Calculations on AmLaO₄ in R-3m with r2SCAN yield a hull distance of 0.0 meV/atom, a cohesive energy (E_coh) of 6.07 eV/atom, a total DOS at the Fermi energy of 0.35 per eV per atom, a bare electronic specific heat coefficient γ of 5.04 mJ/(mol K²), a density of 8.88 g/cm³ and a formation energy with SOC of -3.226 eV/atom. With r2SCAN, we obtain for Ag₅Cu₂La₄ in P2/m a hull distance of 56 meV/atom, a cohesive energy (E_coh) of 3.65 eV/atom, a total DOS at the Fermi energy of 0.73 per eV per atom, a bare electronic specific heat coefficient γ of 18.9 mJ/(mol K²) and a density of 7.48 g/cm³. Calculations on Y3PdAl3 in C2/m with r2SCAN yield a hull distance of 35 meV/atom, a cohesive energy (E_coh) of 4.52 eV/atom, a total DOS at the Fermi energy of 0.66 per eV per atom, a bare electronic specific heat coefficient γ of 10.99 mJ/(mol K²) and a density of 4.65 g/cm³. Calculations on CaLaMg4 in F-43m with r2SCAN yield a hull distance of 5 meV/atom, a cohesive energy (E_coh) of 2.28 eV/atom, a total DOS at the Fermi energy of 0.53 per eV per atom, a bare electronic specific heat coefficient γ of 7.50 mJ/(mol K²) and a density of 2.70 g/cm³. Calculations on La4Ga2Sn5 in P2/m with r2SCAN yield a hull distance of 10 meV/atom, a cohesive energy (E_coh) of 4.24 eV/atom, a total DOS at the Fermi energy of 0.30 per eV per atom, a bare electronic specific heat coefficient γ of 7.7 mJ/(mol K²), a density of 6.81 g/cm³ and a formation energy with SOC of -0.816 eV/atom. With r2SCAN, we obtain for CuMgYZn in F-43m a hull distance of 22 meV/atom, a cohesive energy (E_coh) of 3.07 eV/atom, a total DOS at the Fermi energy of 0.44 per eV per atom, a bare electronic specific heat coefficient γ of 4.16 mJ/(mol K²) and a density of 5.35 g/cm³. With r2SCAN, we obtain for AuBa₃In₂Sr₃ in P-62m a hull distance of 67 meV/atom, a cohesive energy (E_coh) of 2.62 eV/atom, a total DOS at the Fermi energy of 0.52 per eV per atom, a bare electronic specific heat coefficient γ of 10.98 mJ/(mol K²), a density of 4.84 g/cm³ and a formation energy with SOC of -0.438 eV/atom. Calculations on Os4Al13 in C2/m with r2SCAN yield a hull distance of 0.0 meV/atom, a cohesive energy (E_coh) of 5.16 eV/atom, a total DOS at the Fermi energy of 0.27 per eV per atom, a bare electronic specific heat coefficient γ of 10.7 mJ/(mol K²), a density of 7.11 g/cm³ and a formation energy with SOC of -0.489 eV/atom. With r2SCAN, we obtain for Fe₂Rh in Cmmm a hull distance of 0.0 meV/atom, a cohesive energy (E_coh) of 5.12 eV/atom, a total DOS at the Fermi energy of 0.22 per eV per atom, a bare electronic specific heat coefficient γ of 1.56 mJ/(mol K²) and a density of 9.24 g/cm³. Calculations on Hf2ZrTiN4 in P2/m with r2SCAN yield a hull distance of 63 meV/atom, a cohesive energy (E_coh) of 7.17 eV/atom, a total DOS at the Fermi energy of 0.35 per eV per atom, a bare electronic specific heat coefficient γ of 6.64 mJ/(mol K²), a density of 10.17 g/cm³ and a formation energy with SOC of -1.885 eV/atom. With r2SCAN, we obtain for Ni₃RhZr₄ in Pmm2 a hull distance of 11 meV/atom, a cohesive energy (E_coh) of 5.82 eV/atom, a total DOS at the Fermi energy of 0.68 per eV per atom, a bare electronic specific heat coefficient γ of 12.80 mJ/(mol K²) and a density of 7.87 g/cm³. Calculations on Ca₆Cu₁₆N in Im-3m with r2SCAN yield a hull distance of 7 meV/atom, a cohesive energy (E_coh) of 3.67 eV/atom, a total DOS at the Fermi energy of 0.27 per eV per atom, a bare electronic specific heat coefficient γ of 14.5 mJ/(mol K²) and a density of 5.91 g/cm³. With r²SCAN+U+rVV10, we obtain for KCrBrCl2 in P4/mmm a hull distance of 38 meV/atom, a total DOS at the Fermi energy of 0.16 per eV per atom, a bare electronic specific heat coefficient γ of 1.90 mJ/(mol K²) and a density of 3.17 g/cm³. With r2SCAN, we obtain for MgNbRh₂ in Fm-3m a hull distance of 28 meV/atom, a cohesive energy (E_coh) of 5.29 eV/atom, a total DOS at the Fermi energy of 0.77 per eV per atom, a bare electronic specific heat coefficient γ of 7.32 mJ/(mol K²) and a density of 8.76 g/cm³. With r2SCAN, we obtain for Ag₂Au₃Zn₆ in Cmmm a hull distance of 98 meV/atom, a cohesive energy (E_coh) of 2.33 eV/atom, a total DOS at the Fermi energy of 0.25 per eV per atom, a bare electronic specific heat coefficient γ of 6.4 mJ/(mol K²), a density of 11.18 g/cm³ and a formation energy with SOC of -0.075 eV/atom. Calculations on YbGa in Pm-3m with r2SCAN yield a hull distance of 10 meV/atom, a cohesive energy (E_coh) of 3.04 eV/atom, a total DOS at the Fermi energy of 0.82 per eV per atom, a bare electronic specific heat coefficient γ of 3.88 mJ/(mol K²), a density of 8.93 g/cm³ and a formation energy with SOC of -0.628 eV/atom.